Calculated properties

LaNi3Ir2 (Cmmm) by DFT (r2SCAN) -> D(EF) 0.81 per eV per atom
platinum gallium silicide PtGaSi (P4/nmm, No. 129) by DFT (r2SCAN) -> Pt 5d partial density of states at the Fermi level per eV per Pt atom 0.16, Ga 4s partial density of states at the Fermi level per eV per Ga atom 0.072, Ga 4p partial density of states at the Fermi level per eV per Ga atom 0.31, Si 3p partial density of states at the Fermi level per eV per Si atom 0.28
Na5AuO2Se (P4/mmm) by DFT (r2SCAN) -> band-gap shift per unit pressure -29.3 meV/GPa, computed ∂Eg/∂(ln V) 1.12 eV, computed rate of change of the minimum vertical gap with the natural logarithm of volume 0.63 eV, bulk modulus of elasticity 38.2 GPa
Sr₂Rh₄GeBi₃ (P4̄m2, No. 115) by DFT (r2SCAN) -> Sr-site Vzz -0.46 ×10²¹ V/m², (Vxx − Vyy)/Vzz at the Sr site 0.13, abs(CQ) for Sr 3.41 MHz, highest pure quadrupole resonance frequency of strontium 0.568 MHz, Ge-site Vzz -7.60 ×10²¹ V/m², (Vxx − Vyy)/Vzz at the Ge site 0.00
Cr-Cu compound CrCu₃ (I4/mmm, No. 139) by DFT (LDA) -> magnetic moment 0.00 μB per atom
Co-Ni-Zn compound CoNiZn₂ (P4/mmm, No. 123) by r²SCAN with spin–orbit coupling -> Co orbital moment for magnetization along the a axis 0.070 Bohr magnetons, m_orb(Co) for M ∥ b 0.067 Bohr magnetons
Au-In-Ag compound AuInAg₂ (P4mm, No. 99), same cell size and shape as AuInSn₂ by r²SCAN-L (remark: doubtful) -> mean Fermi velocity ⟨vF⟩ 7.693 10⁵ m/s
KNaMg2P2 (P4mm) by hybrid DFT (HSE06) -> computed electronic band gap 2.19 eV
Ba₃InB₉O₁₈ (P6₃/m, No. 176) by DFT (r2SCAN) -> mh* (ab plane) 3.0 m₀
scandium bismuth antimonide Sc₃BiSb₂ (C2/c, No. 15) by hybrid DFT (HSE06) -> computed electronic band gap 0.00 eV
Cr-Pd-Pt compound CrPdPt₂ (P4/mmm, No. 123) by DFT (r2SCAN) -> plasma frequency 5.46 eV, root-mean-square Fermi velocity 3.67 ×10⁵ m/s, figure of merit ρ0λ 6.74 ×10⁻¹⁶ Ω m², minimum plasma energy ħω_p 5.38 eV, largest principal plasma frequency 5.51 eV, resistivity–mean free path product along the best axis 6.66 ×10⁻¹⁶ Ω m²
CdGeIrO₆ (P3̄1c, No. 163) by DFT (r2SCAN) -> formation energy relative to the convex hull 41 meV per atom, cohesive energy 4.44 eV/atom, ρ_calc 7.41 g/cm³, heat of formation with spin-orbit effects included -1.214 eV/atom
Ho-Ti-Ga compound HoTi₂Ga₄ (I4/mmm, No. 139), (1 1 0) surface plane, outermost layer HoGa₂, subsurface Ga by DFT (r2SCAN) -> WF 3.96 eV
Ti₂Sn₃S₄Se₆ (P3m1, No. 156) by PET-OMat-S+D3(BJ) (machine-learned potential) -> lowest optical phonon frequency at Γ (imaginary shown as negative) -67.50 cm⁻¹
B₃As₂Sb (I4̄m2, No. 119) by DFT-PBEsol (remark: without LO-TO splitting) -> top zone-centre optical mode 687 cm⁻¹
lanthanum yttrium phosphide La₂YP₂ (P4/mbm, No. 127) by r²SCAN+rVV10 -> magnetic moment 0.09 μB per atom
Na₆Zn(SO₄)₄·2H₂O (P1̄, No. 2) by DFT (r2SCAN) -> ratio of bulk to shear moduli (K/G) 1.91, longitudinal speed of sound 5.14 km s⁻¹, vt 2.86 km s⁻¹, Debye-averaged speed of sound 3.18 km s⁻¹, ΘD 423 K, amorphous limit of the lattice thermal conductivity 1.2 W/m·K
barium indium bismuth oxide Ba₇InBi₂O₂ (I4/mmm, No. 139) by r²SCAN+rVV10 -> average QTAIM charge of Ba 1.24 e, average QTAIM charge of In -1.98 e, average QTAIM charge of Bi -1.86 e, average QTAIM charge of O -1.49 e
sodium nickel chromium sulfide Na₃NiCr₃S₈ (R3̄m, No. 166) by DFT (r2SCAN) -> electron DOS effective mass 0.83 m₀, NC (300 K) 1.9e+19 cm⁻³, gap to the next-higher conduction band in the same spin channel 0.00 eV, mh* 2.9 m₀, m*_DOS,h 4.8 m₀, effective density of states in the valence band at 300 K 2.6e+20 cm⁻³
Nb-Ru-In compound Nb₂Ru₃In (P4/mmm, No. 123) by HISS+SOC -> computed electronic band gap 0.00 eV
strontium lanthanum manganese oxide Sr₃LaMn₄O₁₀ (Pm, No. 6) by r²SCAN+U -> volume dependence of the magnetic moment, ∂ln m/∂ln V 0.21, bulk modulus of elasticity 114 GPa
U-Hg compound UHg₂ (P6/mmm, No. 191), (101̄0) surface plane, 8.8 Å slab by HSEsol -> WF 4.50 eV
rubidium gold sulfide RbAuS (Cmcm, No. 63) by r²SCAN+rVV10 -> average QTAIM charge of Rb 0.81 e, average QTAIM charge of Au -0.06 e, average QTAIM charge of S -0.76 e
hafnium selenide HfSe₂ (R3̄m, No. 166), free-standing 2D crystal, layer number N = 1 by r²SCAN+D3(BJ) -> surface electron affinity (EA) 4.91 eV